La6CuAl [I4/mmm] by r²SCAN => electronic density of states at the Fermi level N(E_F) 1.01 per eV per atom
Sc4AuGeC [Cmcm] by r²SCAN => electronic density of states at the Fermi level N(E_F) 0.44 per eV per atom
NiVSe4 [P2/m] by r2SCAN+rVV10 => electronic density of states at the Fermi level N(E_F) 0.38 per eV per atom
Ca2RuPdSn4 [Amm2] by r²SCAN => electronic density of states at the Fermi level N(E_F) 0.39 per eV per atom
α-Sr2GeN2 by r²SCAN => electronic density of states at the Fermi level N(E_F) 0.031 per eV per atom
Ca4PtAg [P4/mmm] by r²SCAN => electronic density of states at the Fermi level N(E_F) 0.43 per eV per atom
Hf2C [P-3m1] by r²SCAN => electronic density of states at the Fermi level N(E_F) 0.57 per eV per atom
Ba3Ga3Si [Imm2] by r²SCAN => electronic density of states at the Fermi level N(E_F) 0.47 per eV per atom
SrPd2ZnAl [I-4m2] by r²SCAN => electronic density of states at the Fermi level N(E_F) 0.39 per eV per atom
LaZn2Ge2 [I4/mmm] by r²SCAN => electronic density of states at the Fermi level N(E_F) 0.28 per eV per atom
TiSe [P21/m] by r2SCAN+rVV10 => electronic density of states at the Fermi level N(E_F) 0.49 per eV per atom
Y2PtSi3 [Fmmm] by r²SCAN => electronic density of states at the Fermi level N(E_F) 0.42 per eV per atom
Mg2MnPt9 [P4/mmm] by r²SCAN => electronic density of states at the Fermi level N(E_F) 0.79 per eV per atom
G-phase Nb6Fe16Si7 by r²SCAN => electronic density of states at the Fermi level N(E_F) 0.60 per eV per atom
Ho3Ag3Ga8 [Immm] by r²SCAN => electronic density of states at the Fermi level N(E_F) 0.20 per eV per atom
CoRh3Ir4 [C2/m] by r²SCAN => electronic density of states at the Fermi level N(E_F) 1.01 per eV per atom
Ca5YGa6 [Immm] by r²SCAN => electronic density of states at the Fermi level N(E_F) 0.45 per eV per atom
NbV3Mo4 [P4/mmm] by r²SCAN => electronic density of states at the Fermi level N(E_F) 0.60 per eV per atom
Mg2Ni2Cu [P4/mbm] by r²SCAN => electronic density of states at the Fermi level N(E_F) 0.25 per eV per atom
Hf3TaN [Pmn21] by r²SCAN => electronic density of states at the Fermi level N(E_F) 0.58 per eV per atom
Y3Bi2Se [Immm] by r2SCAN+rVV10 => electronic density of states at the Fermi level N(E_F) 0.33 per eV per atom
PdAu2Bi2 [C2/m] by r²SCAN => electronic density of states at the Fermi level N(E_F) 0.45 per eV per atom
EuRuRhGe2 [I-4m2] by r²SCAN => electronic density of states at the Fermi level N(E_F) 0.61 per eV per atom
Ba4SrInGa5 [P-6m2] by r²SCAN => electronic density of states at the Fermi level N(E_F) 0.45 per eV per atom
Sr2Zn4In3Ge [P-4m2] by r²SCAN => electronic density of states at the Fermi level N(E_F) 0.37 per eV per atom
La6ScMg5 [Cmmm] by r²SCAN => electronic density of states at the Fermi level N(E_F) 1.03 per eV per atom
Ni2Rh [Immm] by r²SCAN => electronic density of states at the Fermi level N(E_F) 0.75 per eV per atom
SrGa2Ge [Pnma] by r²SCAN => electronic density of states at the Fermi level N(E_F) 0.24 per eV per atom
La2RuRhB2N2 [P-4m2] by r²SCAN => electronic density of states at the Fermi level N(E_F) 0.29 per eV per atom
Rb3Sr(BO3)2 [P-3m1] by r²SCAN => electronic density of states at the Fermi level N(E_F) 0.46 per eV per atom
V5Fe6Al [Immm] by r²SCAN => electronic density of states at the Fermi level N(E_F) 0.90 per eV per atom
ScZr2Ni9 [R-3m] by r²SCAN => electronic density of states at the Fermi level N(E_F) 0.86 per eV per atom